{"compound": "orthorhombic CsScO2", "space_group": "Cmce", "method": "r2SCAN+rVV10", "average volume per atom [Å^3/atom]": 21.6}
{"compound": "rhombohedral Fe6Ga", "space_group": "R-3m", "method": "r2SCAN", "ρλ figure of merit along the worst transport axis [×10⁻¹⁶ Ω m²]": 12.5, "spin polarisation of the current [%]": 82}
{"compound": "cubic NdAlO3", "method": "r2SCAN", "mean longitudinal optical phonon energy [meV]": 65}
{"compound": "orthorhombic Cu2ZnSiTe2Se2", "space_group": "Fmm2", "method": "HSE06", "calculated E_gap [eV]": 0.92}